Compound & Symmetry & Method & Net moment per formula unit [μB] \\
\hline
Ni₃F₁₀ & P1̄, #2 & r²SCAN+U & 2.00 \\